First-principles data

VGaSe4 (P-1) by DFT-LDA => magnetic moment per formula unit 0.00 μB